Computed values

Compound; Space group; Case; measured; Theory; Result
NbVRh; Imma; -; -; r2SCAN; resistivity–mean free path product along the worst axis 20.0 ×10⁻¹⁶ Ω m²
YV₀.₇₅P₀.₂₅O₄; I4₁/amd, #141; random solid solution; -; r2SCAN; "mixing energy 3.0 meV per atom; interaction parameter Ω 0.096 eV per shared site; ρ 4.24 g/cc; unit-cell volume increase over the Vegard value 0.1 %"
In₅Ag₂Ca; Immm, #71; -; -; r2SCAN; bulk modulus 54 GPa
Fr2CoO3; Cmcm; -; -; r2SCAN+U; "electron DOS mass m_de 18 m_e; electron effective density of states (Nc) at 300 K 1.9e+21 cm⁻³; energy offset of the next same-spin conduction band 0.00 eV; hole eff. mass 11 m_e; hole DOS effective mass 9.9 m_e; effective valence band density of states (300 K) 7.8e+20 cm⁻³"
SnAuBa₂; P4/mmm, #123; -; -; r2SCAN; "reflectance at 450 nm 47 %; reflectance at 550 nm 53 %; reflectance at 633 nm 53 %; reflectance at 650 nm 51 %"
InTaCl6; R-3m; -; -; r2SCAN+rVV10; average electron effective mass 2.50 m_e
2H-zinc monoselenide; -; -; density 5.266 g/cm³ (wurtzite), a = 4, c = 6.54 Å (wurtzite, 300 K); r2SCAN; "ρ 5.269 g/cc; mean distance to the closest neighbouring atom 2.453 Å; lattice constant a 3.998 Å; cell parameter along the c axis 6.573 Å; min. NN distance for Zn 2.453 Å"
Si3C2; Cm; +1.6% biaxial strain in the (001) plane; -; PET-OMAD-S (machine-learned potential); lowest zone-center optical phonon frequency (negative if imaginary) 155.0 cm⁻¹
alpha-calcium difluoride; -; Hᵢ–V_Ca complex; -; r2SCAN; "E_b (V_Ca⁻ + Hᵢ⁺ ⇌ (V_Ca–Hᵢ)⁰, energy cost of separating the pair) 1.69 eV; E_b (V_Ca²⁻ + Hᵢ⁺ ⇌ (V_Ca–Hᵢ)⁻, energy cost of separating the pair) 2.18 eV"
Sr2AlUS6; P21/c; -; -; r2SCAN; "mean net atomic charge of Sr from Bader analysis 1.57 e; mean net atomic charge of Al from Bader analysis 2.36 e; mean net atomic charge of U from Bader analysis 2.15 e; mean net atomic charge of S from Bader analysis -1.28 e"
HgCaO₂; R3̄m, #166; holes; -; r2SCAN + spin-orbit coupling; maximum PF/τ at 300 K with a Seebeck coefficient of at least 100 μV/K in magnitude 9.1 ×10¹⁰ W/(m K² s)
Am₂Mn₂BaO₇; I4/mmm, #139; -; -; r2SCAN+U; DOS at the Fermi level 0.23 per eV per atom
InNiTh; P6̄2m, #189; -; -; r2SCAN; "abs. cross section per particle volume (small sphere in water, 400–700 nm) 13 μm²/μm³; abs. cross section per particle volume (small sphere in water, 700–1350 nm) 4.0 μm²/μm³"
In₀.₂₄₄Ga₀.₇₅₆As; F4̄3m, #216; random solid solution; -; r2SCAN+rVV10; "mixing energy 13.9 meV per atom; interaction parameter Ω 0.151 eV per shared site; ρ 5.43 g/cc; unit-cell volume increase over the Vegard value 0.0 %"
BiSr₅S₂F₉; P4mm, #99; -; -; HSE06 with spin-orbit coupling; "CB-edge spin splitting Δ_c from HSE06 109 meV; HSE06 k-linear spin-splitting coefficient at the CBM 2.04 eV Å; Rashba contribution to the spin texture at the conduction band edge (HSE06) 23 %; fraction of the CBM spin texture along a single axis (HSE06) 92 %; overall uniaxial spin fraction at the conduction band minimum in HSE06 50 %; HSE06 VBM valley splitting 0.000 meV"
Ga₃InAs₄; P4̄3m, #215; -; -; r2SCAN+rVV10; "phonon free energy at 50 K 31 meV per atom; phonon free energy at 100 K 27 meV per atom; phonon free energy at 200 K 8 meV per atom; phonon free energy at 298 K -22 meV per atom; phonon free energy at 600 K -157 meV per atom; phonon free energy at 1000 K -395 meV per atom"
Na4ScPu3S8; R-3m; -; -; r2SCAN; magnetization 0.48 T
MgZnTe2; Pmc21; -2.4% biaxial strain in the (100) plane; -; HSE06; calculated minimum direct energy gap 2.478 eV
cubic LaNi₂(100) grown on ferroelectric orthorhombic HfO₂(100); -; -; -; r2SCAN+rVV10; "d_min (film–substrate) 2.01 Å; interface dipole (ID) -1.24 eV"
orthorhombic GeS(100) grown on rhombohedral GeSb₂Te₄(0001); -; -; -; r2SCAN+rVV10; "W_sep 0.339 J m-2; d_min (film–substrate) 3.61 Å; interface dipole (ID) 0.00846 eV"
Sn₂Rh; Pnma, #62; shear strain of +5.4% between the [001] and [100] directions; -; optB86b-vdW; density of states within about 0.4 eV of the Fermi energy 0.481 states/eV per atom
Ca₂SrTeO₆; R3̄, #148; -; -; r2SCAN + spin-orbit coupling; "energy separation of the spin-split valence bands 0.00 meV; valence-band spin-splitting strength α_v 0.00 eV Å; spin-splitting energy ΔE (CB) 0.00 meV; spin-splitting parameter α of the conduction band 0.00 eV Å"
Al₃ZnY₂; P3m1, #156; with the lattice vectors of Y₂ZnGa₃; -; HSE06; density of states within about 0.2 eV of the Fermi energy 0.390 states/eV per atom
BiAuCu; P3̄m1, #164; -; -; r2SCAN+rVV10; volume 20.6 Å³ per atom
BaMgBiF; P4/nmm; -; -; r2SCAN+rVV10; "rms vibrational amplitude of barium along a single axis at T = 0 K 0.040 Å; rms vibrational amplitude of magnesium along a single axis at T = 0 K 0.060 Å; rms vibrational amplitude of bismuth along a single axis at T = 0 K 0.036 Å; rms vibrational amplitude of fluorine along a single axis at T = 0 K 0.068 Å"
hafnium(IV) selenide; R3̄m, #166; -; -; rev-vdW-DF2; bulk modulus 33 GPa
SrAs; P6̄2m, #189; -; -; r2SCAN+rVV10; "ρ 4.42 g/cc; E_compound − E_competing phases -22 meV per atom; atomization energy per atom 3.80 eV per atom"
SnRh₂SrSb; P4/nmm, #129; -; -; r2SCAN; total magnetic moment per atom 0.00 μB per atom
W₂O₁₁P₂; Pnma, #62; at a temperature of 600 K; -; r2SCAN; "median speed of heat-carrying phonons along the highest-κ direction 1.9 km/s; median τ_ph (heat carriers, highest-κ direction) 1.1 ps"
SnAl₂Ta₅; Fmmm, #69; -; -; r2SCAN; "interband part of Im ε(ω) at a photon energy of 0.5 eV 67; interband part of Im ε(ω) at a photon energy of 0.75 eV 33; interband part of Im ε(ω) at a photon energy of 1 eV 29; interband part of Im ε(ω) at a photon energy of 1.25 eV 29; interband part of Im ε(ω) at a photon energy of 1.5 eV 25; interband part of Im ε(ω) at a photon energy of 2 eV 22"
La₃Ca₂Ge₅; Cmcm, #63; -; -; r2SCAN; E_form -0.85 eV per atom
Ta₂Ca₂O₆F; Fd3̄m, #227; -; -; r2SCAN; "plasma frequency 0.50 eV; rms electron group velocity at E_F 1.01 ×10⁵ m/s; resistivity–mean free path product (ρλ) 219 ×10⁻¹⁶ Ω m²; transport spin polarisation 38 %"